Sr₂Pd₃PtSn₄ (P-4m2, No. 115) by r2SCAN meta-GGA => spectral width of the indefinite-permittivity range 0.00 eV, avg. Im ε_inter for λ from 800 to 2500 nm 37
ScRu₆Al₅ (Immm, No. 71) by r2SCAN meta-GGA => spectral width of the indefinite-permittivity range 0.00 eV, avg. Im ε_inter for λ from 800 to 2500 nm 29
Ag4Zn5Ga2 (C2/m) by r2SCAN meta-GGA => spectral width of the indefinite-permittivity range 0.00 eV, avg. Im ε_inter for λ from 800 to 2500 nm 61
Y₂Pt₄InSn₃ (P-4m2, No. 115) by r2SCAN meta-GGA => spectral width of the indefinite-permittivity range 0.00 eV, avg. Im ε_inter for λ from 800 to 2500 nm 28
Mg₃Rh₅P₂ (P4/mbm, No. 127) by r2SCAN meta-GGA => spectral width of the indefinite-permittivity range 0.00 eV, avg. Im ε_inter for λ from 800 to 2500 nm 32
Sc₄Ag₃In₂ (C2/m, No. 12) by r2SCAN meta-GGA => spectral width of the indefinite-permittivity range 0.00 eV, avg. Im ε_inter for λ from 800 to 2500 nm 32
ZrPdGa₅ (P4/mmm, No. 123) by r2SCAN meta-GGA => spectral width of the indefinite-permittivity range 0.00 eV, avg. Im ε_inter for λ from 800 to 2500 nm 33
Sr2Ge2Bi (P4/mbm) by r²SCAN+rVV10 => spectral width of the indefinite-permittivity range 0.14 eV, avg. Im ε_inter for λ from 800 to 2500 nm 20